Computed values

- NaBaAgHfS4 [P-42c, #112]: GGA-PBEsol cell volume V (Z = 2) 399.1 Å³